Calculations on MnPd₂ [C2/m, monoclinic] with optPBE-vdW yield an energy of formation of -0.2 eV/atom.
With r²SCAN, we obtain for Rh₃In₄ [R-3m, rhombohedral] an energy of formation of -0.5 eV/atom.
Calculations on TlGdS₂ [P6₃/mmc, hexagonal] with r²SCAN+rVV10 yield an energy of formation of -1.7 eV/atom.
Calculations on YPtSn [F-43m, cubic] with GGA-PBEsol yield an energy of formation of -1.0 eV/atom.
With r²SCAN0, we obtain for AgBiP₂Se₆ [R-3, rhombohedral] an energy of formation of -0.3 eV/atom.
Calculations on a free-standing 2D crystal of Ni₅SiSe₂ [I4/mmm, tetragonal] (1 layer) with r²SCAN (remark: doubtful: it includes the strain energy of another functional's geometry) yield an energy of formation of -0.4 eV/atom.
Calculations on C₂₀H₁₉ClN₂O [P1, triclinic] with r²SCAN+rVV10 yield an energy of formation of -0.1 eV/atom.
Calculations on Sr3Cr2Si3O12 [Ia-3d] with r²SCAN+U yield an energy of formation of -3.1 eV/atom.
Calculations on HfNbSi [Pnma] with r²SCAN yield an energy of formation of -0.8 eV/atom.
Calculations on Sc₃O₂Se₂ [C2/m, monoclinic] with r²SCAN yield an energy of formation of -2.8 eV/atom.
With GGA-PBEsol, we obtain for Cs₂PoI₆ [Fm-3m, cubic] an energy of formation of -1.1 eV/atom.
Calculations on Zr3Mn [P4/mmm] with r²SCAN yield an energy of formation of 0.0 eV/atom.
Calculations on antifluorite diberyllium boride with revTPSS yield an energy of formation of 0.1 eV/atom. Experimentally, it has a formation enthalpy of -16.7 kcal/mol (298 K).
With r²SCAN, we obtain for CeCo₉Ge₄ [I4/mcm, tetragonal] an energy of formation of -0.2 eV/atom.
Calculations on Mo₁₃Mn₃ [Amm2, orthorhombic] with r²SCAN yield an energy of formation of 0.1 eV/atom.
Calculations on Pu2Rh2In [P4/mbm] with PET-OMat-S (machine-learned potential) yield an energy of formation of -0.6 eV/atom.